1. Ba2LaRuO6 (P-1): DFT-PBEsol (remark: another spin order may be lower) magnetic moment per formula unit 3.0 μB
2. KCOF3 (Pnma): PBE0 magnetic moment per formula unit 0.00 μB